Computed values

Sc6CoNi3Zn2 in I4mm | DFT-PBEsol | unit cell volume: 383.6 Å³ | number of formula units Z: 2 | volume per atom: 15.98 Å³
TaMo6 in R-3m | MACE-MPA-0 (machine-learned potential) | unit cell volume (hexagonal axes, 21 atoms): 336.0 Å³ | volume per atom: 16.00 Å³
monoclinic Rb₃LiAg₂BiSb in No. 6 | DFT-PBEsol | unit cell volume: 275.1 Å³ | number of formula units Z: 1
La2Zr3Ge4 in P21/c | DFT (r2SCAN) | unit cell volume: 406.1 Å³ | number of formula units Z: 2
monoclinic Fe₂NiCu in No. 8 | EAM (force field) | unit cell volume: 93.65 Å³ | number of atoms in the cell: 8
Al4Si2C5 in R-3m | DFT (r2SCAN) | unit cell volume (hexagonal axes, 33 atoms): 363.7 Å³
tetragonal GaAu in No. 129 | SCAN | unit cell volume (Z = 2): 68.17 Å³ | volume per atom: 17.04 Å³
MgCd2Te2S in Imm2 | DFT (r2SCAN) | unit cell volume (12 atoms): 369.1 Å³
1T''-vanadium(IV) telluride in No. 12 | r2SCAN+D3(BJ) | unit cell volume: 436.9 Å³ | number of atoms in the cell: 18
SbBr4Cl in P-1 | r2SCAN+D4 | unit cell volume (12 atoms): 382.6 Å³
trigonal RbZnSbCl₆ in No. 149 | r2SCAN0 | unit cell volume: 280.2 Å³ | number of formula units Z: 1 | volume per atom: 31.13 Å³
Ag2CdPdF6 in C2/m | DFT (r2SCAN) | unit cell volume (20 atoms): 288.2 Å³
tetragonal lanthanum oxytelluride in No. 139 | SevenNet-0 (machine-learned potential) | unit cell volume: 226.4 Å³ | number of atoms in the cell: 10
monoclinic Sr₂Ir₃Zn₂ in No. 12 | DFT (r2SCAN) | unit cell volume: 282.7 Å³ | number of atoms in the cell: 14
KNiRuF7 in Imma | DFT (r2SCAN) | unit cell volume: 582.0 Å³ | number of formula units Z: 4
monoclinic CdZnCl₄ in No. 10 | PBE+D3(BJ) | unit cell volume (6 atoms): 139.7 Å³
rhombohedral In₄As₃Sb in No. 160 | DFT (r2SCAN) | unit cell volume (hexagonal axes): 723.6 Å³ | number of formula units Z: 3
BaCoAl4 in Pmma | DFT (r2SCAN) | unit cell volume (Z = 2): 246.5 Å³ | volume per atom: 20.54 Å³
WCu in P4/nmm | DFT-PBE | unit cell volume (Z = 2): 57.56 Å³
TaNbV2O10 in Pm | DFT-PBEsol (remark: doubtful: it relaxed to a cell whose proportions differ from the given one's by over 8%) | unit cell volume: 216.3 Å³ | number of formula units Z: 1
cubic BaSb in No. 225 | vdW-DF-cx | unit cell volume (8 atoms): 339.1 Å³
Rb2Se in Pnma | r2SCAN+rVV10 | unit cell volume: 452.6 Å³ | number of formula units Z: 4
rhombohedral Sr₈CaP₆ in No. 148 | r2SCAN+rVV10 | unit cell volume (hexagonal axes, 45 atoms): 1337 Å³
tetragonal SrAl₃Si in No. 129 | DFT (r2SCAN) | unit cell volume: 212.7 Å³ | number of formula units Z: 2